When C20H14Cl6Hg3N4 (P-1, triclinic) is calculated with r2SCAN+rVV10, the distance to the next valence band is 0.02 eV.
When PdNiScSi3 (I4/mmm, tetragonal) is calculated with r²SCAN, the formation energy is -0.70 eV/atom.
We ran r2SCAN with HSE06 band edges on a fluorine vacancy in barium fluorotitanate (BaTiF6) (R-3m, rhombohedral) (under the most favorable growth conditions for the defect) and found that its formation energy with Fermi level in mid gap is -1.27 eV.
When the (001) surface of Sc2Ge2O7 (P43212) is calculated with r2SCAN+rVV10, the surface ionization energy is 7.25 eV.
When Cs2V2O6·H2O (Pbcm, orthorhombic) is calculated with HSE06, the theoretical band gap is 4.70 eV.
When interstitial H in YCuSe2 (P2/m) is calculated with HSE06, the transition level above valence band (+1/-1) is 0.84 eV and the transition level below conduction band (+1/-1) is 0.77 eV.
When the (100) surface plane of In2Ba3O6 (I4/mmm, tetragonal) is calculated with r²SCAN, the surface energy is 0.82 J/m2.
We ran r2SCAN+rVV10 on K2RbCsOCl2 (I4mm, tetragonal) and found that its energy above hull is 19 meV/atom, its cohesive energy is 3.10 eV/atom and its density is 2.92 g/cm³.
We ran r²SCAN on GaInCu2O4 (P-3m1, trigonal) (at a temperature of 300 K) and found that its median free path (heat carriers) is 74 nm, its median speed (heat carriers) is 2.9 km/s and its median lifetime (heat carriers) is 21 ps.
When the (112) surface of Fe2MnGa (I4/mmm) (ending in Fe2MnGa over Fe2MnGa) is calculated with r²SCAN, the work function is 4.62 eV.
When MgIn2SeSTe2 (P1) is calculated with RS-DDH, the theoretical band gap is 2.03 eV.
When AgLaSr2Te4 (P2/m, monoclinic) is calculated with HSE06, the theoretical band gap is 1.22 eV.